Computed values

At the r²SCAN with spin–orbit coupling level, n-type conduction in L21 TiRu₂Ge (remark: The undoped crystal's own electrons and holes change the coefficient by 10 μV/K or more up to 10¹⁹ per cm³ at 300 K, up to 10²⁰ at 600 K and up to 10²¹ at 900 K, and the second set's often at heavier doping and lower temperature too. Those values, of which some even have their sign reversed, hang on the gap, and on giving electrons and holes the same relaxation time. HSE06 gives these bands a gap of 0.69 eV) shows a Seebeck coefficient α for a doping density of 1e+18/cm³ at 600 K of 72 μV K⁻¹, a Seebeck coefficient α for a doping density of 1e+19/cm³ at 600 K of 34 μV K⁻¹, a Seebeck coefficient α for a doping density of 1e+20/cm³ at 600 K of -178 μV K⁻¹ and a Seebeck coefficient α for a doping density of 1e+21/cm³ at 600 K of -146 μV K⁻¹.
At the HSE06 with spin–orbit coupling level, mobile holes (h⁺) in VAg₅S₄F₂ (Amm2, no. 38) shows a Seebeck coefficient α for a doping density of 1e+18/cm³ at 600 K of 696 μV K⁻¹, a Seebeck coefficient α for a doping density of 1e+19/cm³ at 600 K of 498 μV K⁻¹, a Seebeck coefficient α for a doping density of 1e+20/cm³ at 600 K of 301 μV K⁻¹ and a Seebeck coefficient α for a doping density of 1e+21/cm³ at 600 K of 121 μV K⁻¹.
At the HSE06 with spin–orbit coupling level, n-type conduction in SnZnAg₂S₄ (I4̄, no. 82) shows a Seebeck coefficient α for a doping density of 1e+18/cm³ at 600 K of -372 μV K⁻¹, a Seebeck coefficient α for a doping density of 1e+19/cm³ at 600 K of -186 μV K⁻¹ and a Seebeck coefficient α for a doping density of 1e+20/cm³ at 600 K of -60 μV K⁻¹.
At the r²SCAN with spin–orbit coupling level, n-type conduction in Hg₃SeS₂ (Cc, no. 9) (remark: The undoped crystal's own electrons and holes change the coefficient by 10 μV/K or more up to 10¹⁸ per cm³ at 300 K, up to 10¹⁹ at 600 K and up to 10¹⁹ at 900 K, and the second set's often at heavier doping and lower temperature too. Those values hang on the overlap, and on giving electrons and holes the same relaxation time. r2SCAN can close a real gap) shows a Seebeck coefficient α for a doping density of 1e+18/cm³ at 600 K of -42 μV K⁻¹ and a Seebeck coefficient α for a doping density of 1e+19/cm³ at 600 K of -69 μV K⁻¹.
At the r²SCAN with spin–orbit coupling level, mobile holes (h⁺) in PdSrTeO₆ (P312, no. 149) shows a Seebeck coefficient α for a doping density of 1e+18/cm³ at 600 K of 773 μV K⁻¹, a Seebeck coefficient α for a doping density of 1e+19/cm³ at 600 K of 575 μV K⁻¹, a Seebeck coefficient α for a doping density of 1e+20/cm³ at 600 K of 378 μV K⁻¹ and a Seebeck coefficient α for a doping density of 1e+21/cm³ at 600 K of 192 μV K⁻¹.
At the r²SCAN with spin–orbit coupling level, mobile holes (h⁺) in CaP₃ (P1̄, no. 2) (remark: The undoped crystal's own electrons and holes change the coefficient by 10 μV/K or more up to 10¹⁹ per cm³ at 300 K, up to 10²⁰ at 600 K and up to 10²⁰ at 900 K, and the second set's often at heavier doping and lower temperature too. Those values, of which some even have their sign reversed, hang on the gap, and on giving electrons and holes the same relaxation time. r2SCAN usually makes a gap too narrow. HSE06 gives these bands a gap of 0.33 eV) shows a Seebeck coefficient α for a doping density of 1e+18/cm³ at 600 K of 8 μV K⁻¹, a Seebeck coefficient α for a doping density of 1e+19/cm³ at 600 K of 63 μV K⁻¹, a Seebeck coefficient α for a doping density of 1e+20/cm³ at 600 K of 154 μV K⁻¹ and a Seebeck coefficient α for a doping density of 1e+21/cm³ at 600 K of 56 μV K⁻¹.
According to r²SCAN with spin–orbit coupling, n-type conduction in ZrCuKSe₃ (Cmcm, no. 63) (remark: The undoped crystal's own electrons and holes change the coefficient by 10 μV/K or more up to 10¹⁹ per cm³ at 600 K and up to 10²⁰ at 900 K, and the second set's often at heavier doping and lower temperature too. Those values hang on the gap, and on giving electrons and holes the same relaxation time. r2SCAN usually makes a gap too narrow. HSE06 gives these bands a gap of 0.96 eV) has a Seebeck coefficient α for a doping density of 1e+18/cm³ at 600 K of -171 μV K⁻¹, a Seebeck coefficient α for a doping density of 1e+19/cm³ at 600 K of -463 μV K⁻¹, a Seebeck coefficient α for a doping density of 1e+20/cm³ at 600 K of -289 μV K⁻¹ and a Seebeck coefficient α for a doping density of 1e+21/cm³ at 600 K of -90 μV K⁻¹.
At the r²SCAN with spin–orbit coupling level, mobile holes (h⁺) in LiUO₂(AsO₄)·4H₂O (P4/n, no. 85) (remark: The holes are so heavy that they may hop rather than move in bands, which the calculation assumes) shows a Seebeck coefficient α for a doping density of 1e+18/cm³ at 600 K of 767 μV K⁻¹, a Seebeck coefficient α for a doping density of 1e+19/cm³ at 600 K of 569 μV K⁻¹, a Seebeck coefficient α for a doping density of 1e+20/cm³ at 600 K of 370 μV K⁻¹ and a Seebeck coefficient α for a doping density of 1e+21/cm³ at 600 K of 166 μV K⁻¹.
At the r²SCAN with spin–orbit coupling level, n-type conduction in Bi₄O₄Se₃ (Amm2, no. 38) (remark: The undoped crystal's own electrons and holes change the coefficient by 10 μV/K or more up to 10¹⁹ per cm³ at 600 K and up to 10²⁰ at 900 K, and the second set's often at heavier doping and lower temperature too. Those values, of which some even have their sign reversed, hang on the gap, and on giving electrons and holes the same relaxation time. r2SCAN usually makes a gap too narrow. HSE06 gives these bands a gap of 0.71 eV) shows a Seebeck coefficient α for a doping density of 1e+18/cm³ at 600 K of 28 μV K⁻¹, a Seebeck coefficient α for a doping density of 1e+19/cm³ at 600 K of -321 μV K⁻¹, a Seebeck coefficient α for a doping density of 1e+20/cm³ at 600 K of -193 μV K⁻¹ and a Seebeck coefficient α for a doping density of 1e+21/cm³ at 600 K of -70 μV K⁻¹.
At the DFT-HSE06 level, electrons in TlPrTe2 (R-3m) shows a Seebeck coefficient α for a doping density of 1e+18/cm³ at 600 K of -660 μV K⁻¹, a Seebeck coefficient α for a doping density of 1e+19/cm³ at 600 K of -462 μV K⁻¹, a Seebeck coefficient α for a doping density of 1e+20/cm³ at 600 K of -268 μV K⁻¹ and a Seebeck coefficient α for a doping density of 1e+21/cm³ at 600 K of -98 μV K⁻¹.
At the r²SCAN with spin–orbit coupling level, n-type conduction in SnHPO₃ (Cc, no. 9) shows a Seebeck coefficient α for a doping density of 1e+18/cm³ at 600 K of -750 μV K⁻¹, a Seebeck coefficient α for a doping density of 1e+19/cm³ at 600 K of -552 μV K⁻¹, a Seebeck coefficient α for a doping density of 1e+20/cm³ at 600 K of -355 μV K⁻¹ and a Seebeck coefficient α for a doping density of 1e+21/cm³ at 600 K of -167 μV K⁻¹.
At the HSE06 with spin–orbit coupling level, holes in CaZr4(PO4)6 (R-3) (remark: The holes are so heavy that they may hop rather than move in bands, which the calculation assumes) shows a Seebeck coefficient α for a doping density of 1e+18/cm³ at 600 K of 764 μV K⁻¹, a Seebeck coefficient α for a doping density of 1e+19/cm³ at 600 K of 566 μV K⁻¹, a Seebeck coefficient α for a doping density of 1e+20/cm³ at 600 K of 368 μV K⁻¹ and a Seebeck coefficient α for a doping density of 1e+21/cm³ at 600 K of 177 μV K⁻¹.
At the r²SCAN with spin–orbit coupling level, electrons in Ba2PN3 (P-1) shows a Seebeck coefficient α for a doping density of 1e+18/cm³ at 600 K of -638 μV K⁻¹, a Seebeck coefficient α for a doping density of 1e+19/cm³ at 600 K of -441 μV K⁻¹, a Seebeck coefficient α for a doping density of 1e+20/cm³ at 600 K of -251 μV K⁻¹ and a Seebeck coefficient α for a doping density of 1e+21/cm³ at 600 K of -99 μV K⁻¹.
According to r²SCAN with spin–orbit coupling, n-type conduction in SnMgCu₂Se₄ (P4̄2m, no. 111) (remark: The undoped crystal's own electrons and holes change the coefficient by 10 μV/K or more up to 10¹⁹ per cm³ at 300 K, up to 10²⁰ at 600 K and up to 10²⁰ at 900 K, and the second set's often at heavier doping and lower temperature too. Those values, of which some even have their sign reversed, hang on the overlap, and on giving electrons and holes the same relaxation time. r2SCAN can close a real gap. HSE06 gives these bands a gap of 0.40 eV) has a Seebeck coefficient α for a doping density of 1e+18/cm³ at 600 K of -3 μV K⁻¹, a Seebeck coefficient α for a doping density of 1e+19/cm³ at 600 K of -10 μV K⁻¹ and a Seebeck coefficient α for a doping density of 1e+20/cm³ at 600 K of -59 μV K⁻¹.
At the r²SCAN with spin–orbit coupling level, mobile holes (h⁺) in TiBaGe₂O₇ (C2, no. 5) shows a Seebeck coefficient α for a doping density of 1e+18/cm³ at 600 K of 765 μV K⁻¹, a Seebeck coefficient α for a doping density of 1e+19/cm³ at 600 K of 567 μV K⁻¹, a Seebeck coefficient α for a doping density of 1e+20/cm³ at 600 K of 371 μV K⁻¹ and a Seebeck coefficient α for a doping density of 1e+21/cm³ at 600 K of 186 μV K⁻¹.
According to HSE06 with spin–orbit coupling, n-type conduction in LiOH·H₂O (C2/m, no. 12) has a Seebeck coefficient α for a doping density of 1e+18/cm³ at 600 K of -509 μV K⁻¹, a Seebeck coefficient α for a doping density of 1e+19/cm³ at 600 K of -313 μV K⁻¹ and a Seebeck coefficient α for a doping density of 1e+20/cm³ at 600 K of -135 μV K⁻¹.